Computed values

ZrPdGe (zirconium palladium germanide) (Pnma, no. 62) | PET-OMAD-S (machine-learned potential) | bulk elastic modulus: 148 GPa
Ga<sub>2</sub>AsP(001) [zincblende (100)] deposited on Sr<sub>2</sub>Sn(001) | r²SCAN+rVV10 | work per unit area to separate the interface into two free surfaces: 1.22 J/m² | minimum interfacial distance: 2.56 Å | interfacial dipole: 1.59 eV
ordered ZnSiSb<sub>0.5</sub>As<sub>1.5</sub> (C2, no. 5) | PBEsol | m<sub>h</sub>* (harmonic average over directions): 0.122 m_0 | modulus of rigidity (Hill average): 40.47 GPa | Young's modulus (Voigt–Reuss–Hill average): 101.7 GPa | highest Γ-point phonon frequency of the simulation cell: 378.4 cm^-1 | formation energy referenced to the I-42d phases of ZnSiAs<sub>2</sub> and ZnSiSb<sub>2</sub>: 17.14 meV/atom | Poisson's ratio (Voigt–Reuss–Hill average): 0.256
TiSn<sub>4</sub>S<sub>4</sub>Se<sub>6</sub> (P3m1, no. 156), (0001) biaxial strain, ε<sub>∥</sub> = +2.25%, ε<sub>⊥</sub> = 0 | SevenNet-l3i5+D3(BJ) (machine-learned potential) | lowest optical-branch frequency at the BZ center (negative for an imaginary mode): 11.97 cm^-1
K2(O2)F2 (P21/c) | HSE06 | size of the largest magnetic moment inside any oxygen atomic sphere: 0.56 μB
rhodonite (manganese(II) metasilicate), 600 K | r²SCAN+U | phonon thermal conductivity (κ<sub>ph</sub>): 1.6 W/(m·K) | lattice thermal conductivity κ<sub>pure</sub> of isotopically pure material: 1.6 W/(m·K) | phonon thermal conductivity for a grain size of 100 nm: 1.5 W/(m·K) | lattice thermal diffusivity: 0.51 mm²/s | constant-volume heat capacity: 3.13 MJ/(m³ K) | heat-capacity-weighted anharmonic phonon linewidth as a percentage of frequency: 6.1
intermetallic TiWCr<sub>2</sub> (Fm-3m, no. 225) | r²SCAN | PDOS(E<sub>F</sub>) of titanium 3d orbitals per eV per atom of Ti: 0.90 | PDOS(E<sub>F</sub>) of tungsten 5d orbitals per eV per atom of W: 0.31 | PDOS(E<sub>F</sub>) of chromium 3d orbitals per eV per atom of Cr: 0.88
LaSc2NS2 (P-3m1) | HSE06 | V/N: 17 Å³ per atom
WFe3Si2 (P4/mmm) | HSE12 | lowest optical-branch frequency at the BZ center (negative for an imaginary mode): 114.2 cm^-1
intermetallic Fe<sub>3</sub>Zn (Fm-3m, no. 225) | PBEsol | formation energy per atom: 0.1 eV atom⁻¹
intermetallic Ti<sub>5</sub>VIr<sub>6</sub> (Immm, no. 71), (001) facet, 6.1 Å thin film | r²SCAN | γ<sub>surf</sub>: 2.6 J/m²
Pb<sub>2</sub>Sn<sub>2</sub>GeSTe<sub>4</sub> (Imm2, no. 44), -0.5% (001) biaxial strain | PBEsol | m<sub>h</sub>* (harmonic average over directions): 0.079 m_0 | ΔE vs. the undeformed cell: 0.746 meV/atom | average in-plane normal stress (+ tensile, − compressive): -0.693 GPa
Zr2RhGa2 (P4/mbm) | r²SCAN | bare Drude plasma energy: 3.04 eV | lowest unscreened intraband plasma energy over electric-field directions: 2.68 eV | first (lowest) plasmon energy: 15.54 eV | solar absorptance of an opaque sample: 47 % | luminous transmittance of a 10 nm thick film: 19 % | spectral width of the indefinite-permittivity range: 0.00 eV
RbNaPbCl<sub>6</sub> (rubidium sodium lead chloride) (P312, no. 149) | r²SCAN + SOC | valence-band spin splitting: 22 meV | conduction-band spin splitting: 0.00 meV
NiSb<sub>2</sub>(101) deposited on LaRh(010) | r²SCAN+rVV10 | work per unit area to separate the interface into two free surfaces: 1.70 J/m² | minimum interfacial distance: 2.66 Å | contact potential: 1.90 eV
AlSb (F-43m), C on Sb's site, in the growth that favours it most | r²SCAN+rVV10 with HSE06 band edges | energy of formation for net charge 0 with the electron chemical potential at the VBM: 2.25 eV | energy of formation for net charge -1 with the electron chemical potential at the VBM: 2.31 eV
Rb<sub>2</sub>TlSb (rubidium thallium antimonide) (P2<sub>1</sub>/m, no. 11) | r²SCAN+rVV10 | E above hull: 0.0 meV/atom | cohesion energy: 2.14 eV atom⁻¹ | density ρ: 4.79 g/cm^3 | formation energy with SOC: -0.452 eV atom⁻¹
ScC (scandium monocarbide) (R-3c, no. 167) | r²SCAN | V/N: 13 Å³ per atom
intermetallic Zr<sub>2</sub>RuAl<sub>3</sub> (P6<sub>3</sub>/mmc, no. 194) | r²SCAN | electron occupation of the 4d subshell per zirconium atom: 3.0 | zirconium 4d band centre (filled states only, Fermi level at zero): -1.86 eV | electron occupation of the 4d subshell per ruthenium atom: 7.4 | ruthenium 4d band centre (filled states only, Fermi level at zero): -2.50 eV | electron occupation of the 3p subshell per aluminum atom: 2.3 | aluminum 3p band centre (filled states only, Fermi level at zero): -3.32 eV
CaZnTeSe (R3m) | r²SCAN+rVV10 | net spin moment: 0.0 μB per atom
Hf9In2Ga (P4/mmm) | r²SCAN | V/N: 21 Å³ per atom
intermetallic Ta<sub>8</sub>Cu (I4/mmm, no. 139) | PET-OMat-S (machine-learned potential) | lowest optical-branch frequency at the BZ center (negative for an imaginary mode): 73.96 cm^-1
CeNiB<sub>2</sub>O<sub>6</sub> (R-3, no. 148) | Boltzmann equation in the hybrid HSE06 (remark: without scattering by spins) | max-to-min anisotropy ratio of the phonon thermal conductivity at 300 K from HSE06 BTE calculations: 1.02 | HSE06 Boltzmann-transport lattice thermal conductivity κ<sub>l</sub> along the poorest-conducting direction at 300 K: 5.07 W/(m·K) | average lattice thermal conductivity at 300 K (HSE06): 5.15 W/(m·K)
MnFeSe<sub>2</sub> (manganese iron selenide) (P-4m2, no. 115), +1.5% uniaxial strain parallel to [001] | r²SCAN+D3(BJ) | mean ε<sub>trans</sub>: -0.135 %
intermetallic Y<sub>2</sub>FeAu (P4/mmm, no. 123), +0.75% (001) biaxial strain | LDA+SOC (remark: doubtful) | net spin moment: 0.0 μB per atom
Li<sub>2</sub>AgSb(100)/monoclinic ZrO<sub>2</sub>(11-1) | r²SCAN+rVV10 with HSE06 band edges | E<sub>v</sub>(Li<sub>2</sub>AgSb) - E<sub>v</sub>(ZrO<sub>2</sub>): 4.99 eV | E<sub>c</sub>(Li<sub>2</sub>AgSb) - E<sub>c</sub>(ZrO<sub>2</sub>): 0.45 eV
Zn3BeSe4 (I-42m), Zn on Se's site, in the growth that favours it most | r²SCAN with HSE06 band edges | midgap formation energy: 2.86 eV
BaSr (P-6m2) | r²SCAN | net spin moment: 0.0 μB per atom
C<sub>12</sub>H<sub>20</sub>AuF<sub>6</sub>N<sub>4</sub>Sb (P-1, no. 2) | r²SCAN+rVV10 | ⟨q<sub>Bader</sub>⟩(N): -0.82 e | ⟨q<sub>Bader</sub>⟩(H): 0.07 e | ⟨q<sub>Bader</sub>⟩(Au): 0.44 e | ⟨q<sub>Bader</sub>⟩(Sb): 3.39 e | ⟨q<sub>Bader</sub>⟩(C): 0.20 e | ⟨q<sub>Bader</sub>⟩(F): -0.73 e
2H-aluminum monophosphide | r²SCAN (remark: signs depend on the cell's orientation) | piezoelectric strain tensor component d<sub>15</sub>: -1.4 pC/N | piezoelectric strain tensor component d<sub>31</sub>: -0.4 pC/N | piezoelectric strain tensor component d<sub>33</sub>: 0.7 pC/N
amorphous 77SnO<sub>2</sub>-23ZnO (mol%) | r²SCAN+rVV10 (remark: a learned potential made the glass) | density ρ: 6.410 g/cm^3 | modulus of elasticity: 121.304 GPa | ⟨CN_cation⟩: 5.564 | mean bond length ⟨d⟩: 2.058 Å | formation energy E<sub>f</sub>: -1.708 eV atom⁻¹
Mo<sub>4</sub>BP<sub>3</sub> (P6<sub>3</sub>/mmc, no. 194) | PBEsol | density ρ: 7.53 g/cm^3 | signed distance to the hull of all other phases (positive above): 96 meV/atom | Fermi-level density of states: 0.43 per eV per atom